UCd₂F₈ (I4̄2m, No. 121)
functional: r2SCAN+U shifted to the HSE06 gap
refractive index at long wavelengths: 1.57
electronic permittivity: 2.47
refractive index at 589 nm: 1.58
birefringence at long wavelengths: 0.011
birefringence at 589 nm: 0.012
Abbe number: 62

ZrHfO₄ (Cmmm, No. 65)
functional: HSEsol
calculated least direct gap: 5.35 eV
density: 7.43 g/cm³
energy above competing phases: 66 meV/atom

CdSc2Se4 (Fd-3m), Cd on Se's site
functional: HSE06
transition level above valence band (+2/+1): 1.30 eV
transition level below conduction band (+2/+1): 0.06 eV
transition level above valence band (+1/0): 1.34 eV
transition level below conduction band (+1/0): 0.01 eV

GaBaSb (P3m1, No. 156)
functional: r2SCAN+rVV10
vibrational free energy (50 K): 18 meV/atom
vibrational free energy (100 K): 11 meV/atom
vibrational free energy (200 K): -17 meV/atom
vibrational free energy (298 K): -58 meV/atom
vibrational free energy (600 K): -227 meV/atom
vibrational free energy (1000 K): -510 meV/atom